compound  space group  theory  remark  result
Cu2BaAs2  I4/mmm, No. 139  HSEsol  -  net moment 0.00 μB/formula unit
La2AsI2  P-3m1  r²SCAN+D4  -  magnetic moment 0.00 μB per formula unit
IrNdSb  I41md, No. 109  HSE06  another spin order may be lower  magnetic moment 3.18 μB/formula unit
PbPtS3  Pnma  r²SCAN+rVV10  -  total magnetic moment 0.00 μB per formula unit
Sc2MnS2Se2  P1, No. 1  r2SCAN  another spin order may be lower  magnetic moment per formula unit 5.00 μB
Ru2MgO6  P312, No. 149  r2SCAN  -  net magnetic moment 0.02 μB/formula unit
Ru3O8  P21/c, No. 14  r2SCAN  the magnetic order is undecided  magnetic moment 0.81 μB per formula unit
ScBiGeTe4  Pnma, No. 62  r2SCAN  -  net magnetic moment 0.00 μB per formula unit
AlFe2Li  I4/mmm, No. 139  r2SCAN  the magnetic order is undecided  net moment per formula unit 0.00 μB
Ta2SnO6  C2/c, No. 15  r²SCAN+rVV10  -  total spin moment 0.00 μB/formula unit
BaSrBi6  Fm-3m  r²SCAN+rVV10  -  magnetic moment 0.00 μB/formula unit
Ca5Rh  Pnma  r2SCAN  -  magnetic moment 0.00 μB per formula unit